DFT results

formula; symmetry; functional; remark; result; experiment
Sr2LaN2; R-3m; r2SCAN+rVV10; -; "E_above_hull 12 meV/atom; E_coh per atom 4.60 eV atom⁻¹; density of states at the Fermi level 0.17 per eV per atom; γ_band 2.00 mJ/(mol K²); D_calc 4.59 g/cm³"; -
Co2TaAl3; Cmmm; PBEsol+DMFT; -; γ_el 12.786 mJ/(mol K²); -
co-substituted CuSn (Ag on 5/10 Cu sites, Al on 1/10 Sn sites); -; r2SCAN; it fails the test of stability; "excess volume relative to the pure elements 0.123 %; formation energy relative to the pure elements -0.00326 eV/atom; energy relative to the lowest-energy decomposition products 0.053 eV/atom"; -
MgTi2O5; Cmcm; a learned potential, quasi-harmonic to first order, at constant pressure, without any electrons' part, on a structure that the potential relaxed and DFT didn't; -; constant-pressure heat capacity at 300 K from a machine-learning potential 146.4 J/(mol K); heat capacity 147 J/(mol K) (298.15 K)
CaFeRuAs2; I-4m2; r2SCAN; -; "E_above_hull 87 meV/atom; E_coh per atom 4.35 eV atom⁻¹; density of states at the Fermi level 0.28 per eV per atom; γ_band 3.25 mJ/(mol K²); D_calc 6.23 g/cm³"; -
Ni2Ta9S6; P-62m; r2SCAN; -; "E_above_hull 0.0 meV/atom; E_coh per atom 6.65 eV atom⁻¹; density of states at the Fermi level 0.33 per eV per atom; γ_band 13.3 mJ/(mol K²); D_calc 10.66 g/cm³; energy of formation including the spin-orbit interaction -0.844 eV atom⁻¹"; -
Mn2RuSi; F-43m; r2SCAN; -; "heat capacity per unit mass at 300 K 0.395 J g⁻¹ K⁻¹; electronic specific heat C_el 1.6 J/(mol K)"; -
La2PtS; R-3m; r2SCAN+rVV10; -; "E_above_hull 98 meV/atom; E_coh per atom 6.17 eV atom⁻¹; density of states at the Fermi level 0.58 per eV per atom; γ_band 5.48 mJ/(mol K²); D_calc 7.83 g/cm³; energy of formation including the spin-orbit interaction -1.738 eV atom⁻¹"; -